Computed values

ordered Ba<sub>0.2</sub>Sr<sub>0.8</sub>O in C2/m
functional: HSE06
cell volume: 358.4 Å³
number of atoms in the cell: 20

ordered Sr<sub>0.75</sub>Ca<sub>0.25</sub>FeO<sub>3</sub> in Amm2
functional: r2SCAN
cell volume: 441.2 Å³
number of atoms in the cell: 40

VCu3 in Fm-3m
functional: HSE06
cell volume: 193.9 Å³
number of atoms in the cell: 16

InMgCa<sub>2</sub> in P4/mmm
functional: r2SCAN
cell volume: 116.5 Å³
number of formula units Z: 1
volume per atom: 29.13 Å³

Rb<sub>6</sub>Cl<sub>2</sub>IBr<sub>3</sub> in C2
functional: PBEsol
cell volume (24 atoms): 954.0 Å³

rock-salt TiC in Fm-3m
functional: PBEsol
cell volume: 79.21 Å³
number of atoms in the cell: 8

PtKO<sub>3</sub> in R-3
functional: r2SCAN
cell volume (hexagonal axes): 445.2 Å³
number of formula units Z: 6

WNbTa<sub>2</sub>S<sub>8</sub> in P2/m
functional: PBE
cell volume: 232.8 Å³
number of formula units Z: 1

LiBiCl2Br2 in Cmmm
functional: PBEsol+D3(BJ)
cell volume: 329.8 Å³
number of atoms in the cell: 12
volume per atom: 27.48 Å³

ordered Cd<sub>0.5</sub>Hg<sub>0.5</sub>S in P-4m2
functional: MACE-MPA-0 (machine-learned potential)
cell volume: 106.8 Å³
number of atoms in the cell: 4
volume per atom: 26.71 Å³

CaB2Se4 in Cccm
functional: HISS+SOC
cell volume: 586.6 Å³
number of atoms in the cell: 28

SiPtO<sub>4</sub> in I4<sub>1</sub>md
functional: SevenNet-l3i5 (machine-learned potential)
cell volume (24 atoms): 233.8 Å³
volume per atom: 9.742 Å³

SnSi<sub>3</sub>Ge<sub>3</sub>C in Cm
functional: PET-MAD-S 1.6 (machine-learned potential)
cell volume: 314.7 Å³
number of atoms in the cell: 16

Ta<sub>3</sub>TiSi<sub>2</sub> in F222
functional: r2SCAN
cell volume: 762.7 Å³
number of atoms in the cell: 48

AlAgV<sub>2</sub> in P4/nmm
functional: r2SCAN
cell volume (Z = 12): 717.1 Å³
volume per atom: 14.94 Å³

PaFeSi in Cmcm
functional: r2SCAN
cell volume: 206.4 Å³
number of atoms in the cell: 12

Sr<sub>4</sub>LiB<sub>3</sub>N<sub>6</sub> in Im-3m
functional: HSEsol
cell volume (Z = 2): 401.2 Å³

ZrInTbS<sub>5</sub> in C2/m
functional: r2SCAN+rVV10
cell volume (Z = 20): 3480 Å³

Si2AsPCl2 in Pm
functional: r2SCAN+D4
cell volume: 142.4 Å³
number of formula units Z: 1

Mn<sub>6</sub>PdFe<sub>2</sub> in C2/m
functional: SevenNet-0 (machine-learned potential)
remark: not the ground state
cell volume: 206.7 Å³
number of formula units Z: 2

CsCuCdSe2 in Cmme
functional: r2SCAN
cell volume (20 atoms): 600.8 Å³

Ru<sub>2</sub>MgTe<sub>5</sub> in Pnnm
functional: r2SCAN+rVV10
cell volume (32 atoms): 752.0 Å³

MnO<sub>2</sub> (manganese dioxide) in Pbcn
functional: r2SCAN+U
cell volume (12 atoms): 109.4 Å³

MoY<sub>2</sub>O<sub>6</sub> in P2<sub>1</sub>2<sub>1</sub>2<sub>1</sub>
functional: r2SCAN
cell volume (72 atoms): 926.6 Å³
volume per atom: 12.87 Å³